Simulation summary

According to r2SCAN with HSE06 band edges, N on O's site in Ba2InTaO6 in Fm-3m (in the growth that favours it most) has a formation energy at the VBM for charge state +2 of -0.13 eV, a formation energy at the VBM for charge state +1 of 1.16 eV, a formation energy at the VBM for charge state 0 of 2.62 eV and a formation energy at the VBM for charge state -1 of 4.57 eV.
At the r2SCAN with HSE06 band edges level, F on O's site in Ruddlesden-Popper Sr2HfO4 in I4/mmm (site 4e at 0 0 0.16, in the growth that favours it most) (remark: The perfect crystal gains by a distortion that a defect or a carrier set off in another calculation, so it is probably unstable at 0 K, and these numbers are for the undistorted form) shows a formation energy at the VBM for charge state +1 of -3.93 eV, a formation energy at the VBM for charge state 0 of 0.98 eV and a formation energy at the VBM for charge state -1 of 5.42 eV.
According to r2SCAN+rVV10, a film of Fm-3m TbAs(100) on Fm-3m CaO(100) has a d_min (film–substrate) of 2.24 angstrom and an interfacial dipole of 1.72 eV.
According to HSE06 hybrid DFT, GePoTe in P21/m has a computed band gap of 0.00 eV.